DFT results

formula  space group  system  theory  computed E_g [eV]
tetragonal caesium perrhenate  I41/amd  pressurized to 8 GPa  DFT (LDA)  4.29